Computed values

* MgZnSe2 [P3m1], Mg vacancy: r2SCAN+rVV10 with HSE06 band edges transition level above valence band (-1/-2) 1.56 eV, transition level below conduction band (-1/-2) 1.22 eV